DFT results

Crystal, Space group, Functional, Saturation magnetization [T], Spin polarization at EF [%]
In5Pd6Mn, Cmmm, r²SCAN, 0.25, 0.0